First-principles data

Crystal & Space group & Case & Functional & Result \\
\hline
Hf4Fe5Al & P4/mmm & - & r2SCAN & unscreened Drude ħω_p 3.16 eV; minimum Drude plasma frequency over polarization directions 1.38 eV; lowest plasmon energy ħω_pl 18.85 eV; solar absorptance of an opaque sample 46 %; fraction of daylight transmitted by a 10-nm-thick film 23 %; width of the hyperbolic region 0.00 eV \\
Y2ZnO4 & C2/m & (100) surface, ending in O over O and Y, from the bulk band edges & HSE06 & surface ionisation energy 7.2 eV \\
BaPt2As & I-42d & - & MS-B86bl & N(E) within ~0.2 eV of EF 0.324 states/eV per atom \\
HgMn2SnCl8 & P2/m & - & HSE06 & calculated Eg 2.5 eV \\
Ba2PdAg3Sb4 & P-4m2 & - & r2SCAN+rVV10 & ρλ product along the least favorable axis 43.9 ×10⁻¹⁶ Ω m² \\
Na3NbSe4 & I-43m & (001) surface, 7.4 Å film & r2SCAN & surface ionisation energy 6.3 eV \\
Ga4SnO7 & Pmn21 & - & r2SCAN & Raman shift Δν̃ of the most intense peak 130 cm⁻¹; % of total integrated Raman intensity in the dominant peak 21; absolute Raman scattering efficiency of the strongest line 92 ×10⁻⁹ per cm per sr; sum of the scattering efficiencies of all Raman lines 440 ×10⁻⁹ per cm per sr; average electronic dielectric constant 3.54 \\
SrY2Ir9 & R-3m & - & r2SCAN & ρλ product along the least favorable axis 15.9 ×10⁻¹⁶ Ω m² \\
Nb6Mn6BeSi5 & P-62m & - & r2SCAN & magnetic moment per atom 0.0 μ_B/atom \\
Mg2Ir5BeB2 & P4/mbm & - & r2SCAN & n(Ir 5d) per atom summed over filled states 8.1; centre of gravity of the occupied Ir 5d states with respect to the Fermi energy -3.07 eV; n(B 2p) per atom summed over filled states 2.6; centre of gravity of the occupied B 2p states with respect to the Fermi energy -5.26 eV \\
CaHfSi2O7 & C2 & - & r2SCAN & elastic constant C46 24.0 GPa \\
MnAu2Zn & P4/mmm & - & r2SCAN & mean Bader basin volume V_Bader of Mn 11.0 Å³; mean Bader basin volume V_Bader of Au 20.7 Å³; mean Bader basin volume V_Bader of Zn 11.7 Å³ \\